Calculated properties

When Pd2PtCu (Cmcm) is calculated with r²SCAN, the states at the Fermi level per eV per atom of its element (Pd 4d) is 1.26, the states at the Fermi level per eV per atom of its element (Pt 5d) is 1.70 and the states at the Fermi level per eV per atom of its element (Cu 3d) is 0.42.
When TiVRuAl (F-43m) is calculated with r²SCAN, the states at the Fermi level per eV per atom of its element (Ti 3d) is 0.68, the states at the Fermi level per eV per atom of its element (V 3d) is 1.08, the states at the Fermi level per eV per atom of its element (Ru 4d) is 0.67 and the states at the Fermi level per eV per atom of its element (Al 3p) is 0.40.
We ran r²SCAN on ZrTi2Ga (P4/mmm) and found that its states at the Fermi level per eV per atom of its element (Zr 4d) is 0.65, its states at the Fermi level per eV per atom of its element (Ti 3d) is 0.64, its states at the Fermi level per eV per atom of its element (Ga 4s) is 0.008 and its states at the Fermi level per eV per atom of its element (Ga 4p) is 0.18.
When LuAuSi (P-6m2) is calculated with r²SCAN, the states at the Fermi level per eV per atom of its element (Lu 5d) is 0.19, the states at the Fermi level per eV per atom of its element (Lu 4f) is 0.001, the states at the Fermi level per eV per atom of its element (Au 5d) is 0.044 and the states at the Fermi level per eV per atom of its element (Si 3p) is 0.14.
We ran r²SCAN on Mo2CoRh (Pmmm) and found that its states at the Fermi level per eV per atom of its element (Mo 4d) is 0.54, its states at the Fermi level per eV per atom of its element (Co 3d) is 0.47 and its states at the Fermi level per eV per atom of its element (Rh 4d) is 0.30.
When Y2Pd4CuSb3 (P-4m2) is calculated with r²SCAN, the states at the Fermi level per eV per atom of its element (Y 4d) is 0.75, the states at the Fermi level per eV per atom of its element (Pd 4d) is 0.26, the states at the Fermi level per eV per atom of its element (Cu 3d) is 0.13, the states at the Fermi level per eV per atom of its element (Sb 5s) is 0.030 and the states at the Fermi level per eV per atom of its element (Sb 5p) is 0.37.
We ran r2SCAN+rVV10 on La3AsTe2 (C2/m) and found that its states at the Fermi level per eV per atom of its element (La 5d) is 0.73, its states at the Fermi level per eV per atom of its element (La 4f) is 0.12, its states at the Fermi level per eV per atom of its element (As 4s) is 0.003, its states at the Fermi level per eV per atom of its element (As 4p) is 0.054, its states at the Fermi level per eV per atom of its element (Te 5s) is 0.003 and its states at the Fermi level per eV per atom of its element (Te 5p) is 0.065.
When ScGa6 (P4/nbm) is calculated with r²SCAN, the states at the Fermi level per eV per atom of its element (Sc 3d) is 0.37, the states at the Fermi level per eV per atom of its element (Ga 4s) is 0.029 and the states at the Fermi level per eV per atom of its element (Ga 4p) is 0.12.